* SrRu2Ge2 (Fddd, orthorhombic), (010) facet, 7.8 Å film: DFT (LDA) density of states within about 0.2 eV of the Fermi energy 0.753 states/eV per atom